Simulation summary

| Compound | Symmetry | Theory | Z_CBM |
|---|---|---|---|
| LaCrN3 | C2/c, no. 15 | GW (G₀W₀@r2SCAN) | 0.72 |